Calculations on ZrNbSnC [P-3m1] with r2SCAN yield a plasma energy of 4.44 eV, a v$_F$,rms of 6.00 ×10⁵ m/s, an interconnect figure of merit ρλ of 16.3 ×10⁻¹⁶ Ω m², a ħω_p,min of 2.41 eV, a ħω_p (max) of 5.17 eV and a ρ × λ (best axis) of 12.3 ×10⁻¹⁶ Ω m².
With r2SCAN, we obtain for ordered Sn$_{0.5}$Si$_{0.5}$Ge$_2$C [No. 6] a volume per atom of 17 Å³/atom.
Calculations on La2PdSi3 [P6/mmm] with r2SCAN yield a reflectance (λ = 450 nm) of 45 %, a reflectance (λ = 550 nm) of 46 %, a reflectance (λ = 633 nm) of 48 % and a reflectance (λ = 650 nm) of 48 %.
With r2SCAN with the coupling to phonons, we obtain for Ti2CN [R-3m] an electronic heat capacity coefficient calculated with r2SCAN, after any correction for spin-orbit interaction of 4.51 mJ/(mol K²).
With r2SCAN+U+rVV10, we obtain for Mn$_5$Ge$_3$Br$_{16}$ [No. 8] a magnetic moment of 0.2 μB/atom.
With HSE06, we obtain for C$_{O}$ in BaGe$_4$O$_9$ [No. 150] (Wyckoff position 6g (0.25, 0.51, 0.33)) (remark: further charges may be stable; The perfect crystal gains by a distortion that a defect or a carrier set off in another calculation, so it is probably unstable at 0 K, and these numbers are for the undistorted form) a (-1/-2) double acceptor level above the valence band of 4.85 eV and a (-1/-2) double acceptor level below the conduction band of 0.41 eV.
With r2SCAN, we obtain for a randomly substituted solid solution of MnIr$_{1-x}$Pd$_x$ (x = 0.25) [No. 123] a volume per atom of 14 Å³/atom.
With r2SCAN with spin–orbit coupling, we obtain for CB electrons in rock salt SnSe (remark: The undoped crystal's own electrons and holes change the coefficient by 10 μV/K or more up to 10¹⁸ per cm³ at 300 K, up to 10¹⁹ at 600 K and up to 10²⁰ at 900 K, and the second set's often at heavier doping and lower temperature too. Those values hang on the gap, and on giving electrons and holes the same relaxation time. r2SCAN usually makes a gap too narrow. HSE06 gives these bands a gap of 0.20 eV) a 300 K Seebeck coefficient when doped to 1e+18 carriers per cubic centimeter of -266 uV/K, a 300 K Seebeck coefficient when doped to 1e+19 carriers per cubic centimeter of -278 uV/K, a 300 K Seebeck coefficient when doped to 1e+20 carriers per cubic centimeter of -102 uV/K and a 300 K Seebeck coefficient when doped to 1e+21 carriers per cubic centimeter of -27 uV/K.
Calculations on CrCo$_2$Zn$_2$ [No. 139] with r2SCAN yield a ⟨μ$_{spin}$(Cr)⟩ including induced moments of 1.37 μ_B and a ⟨μ$_{spin}$(Co)⟩ including induced moments of 1.14 μ_B.
Calculations on C6H5N3O2 [P212121] with r2SCAN+rVV10 yield a hole effective mass along [100] of 4.7 m₀ and a m$_h$* along b of 26 m₀.
With r2SCAN, we obtain for Mg$_5$Pt$_6$Zn [No. 65] an imaginary dielectric function ε$_2$ (interband only) at 0.5 eV of 17, an imaginary dielectric function ε$_2$ (interband only) at 0.75 eV of 11, an imaginary dielectric function ε$_2$ (interband only) at 1 eV of 15, an imaginary dielectric function ε$_2$ (interband only) at 1.25 eV of 20, an imaginary dielectric function ε$_2$ (interband only) at 1.5 eV of 21 and an imaginary dielectric function ε$_2$ (interband only) at 2 eV of 16.
With r2SCAN+rVV10, we obtain for Y$_5$NiSb$_2$ [No. 62] a volume per atom of 26 Å³/atom.